* MnY₆Br₁₀ in P-1, triclinic: DFT-HSE06 theoretical smallest direct band-gap energy Eg,dir 0.66 eV
* VNp₂Cs₂Se₆ in C2/m, monoclinic: r2SCAN+rVV10 principal EFG component Vzz at the Cs site -12.8 ×10²¹ V/m², quadrupole asymmetry parameter for cesium 0.08, magnitude of CQ(Cs) 1.06 MHz, highest zero-field quadrupole resonance frequency of the Cs nuclei 0.228 MHz, principal EFG component Vzz at the V site -1.90 ×10²¹ V/m², quadrupole asymmetry parameter for vanadium 0.11
* monoclinic CuF₂ in P2₁/c, monoclinic: DFT-HSE06 phonon MFP at 50% of cumulative κL at 300 K from the HSE06 Boltzmann transport equation 10.7 nm, relative weight of the four-phonon channel in the scattering of phonons that carry heat, from HSE06-based Boltzmann transport at 300 K 15.8 %
* Ba5Se4S in Immm, electrons: r2SCAN with spin–orbit coupling 300 K Seebeck coefficient when doped to 1e+18 carriers per cubic centimeter -497 μV K⁻¹, 300 K Seebeck coefficient when doped to 1e+19 carriers per cubic centimeter -301 μV K⁻¹, 300 K Seebeck coefficient when doped to 1e+20 carriers per cubic centimeter -125 μV K⁻¹, 300 K Seebeck coefficient when doped to 1e+21 carriers per cubic centimeter -33 μV K⁻¹